At the r2SCAN meta-GGA level, hexagonal Ca₂IrPdI (calcium iridium palladium iodide) (space group P6̄m2) shows a net moment of 0.00 μB/formula unit.
At the DFT-LDA level, Hf2MnO3 (space group P-62c) (remark: another spin order may be lower) shows a net moment of 3.23 μB/formula unit.
According to r2SCAN+rVV10, tetragonal NaAu₂TaS₄ (sodium gold tantalum sulfide) (space group I4̄2m) has a net moment of 0.00 μB/formula unit.
At the r2SCAN meta-GGA level, KAu5 (space group P6/mmm) shows a net moment of 0.00 μB/formula unit.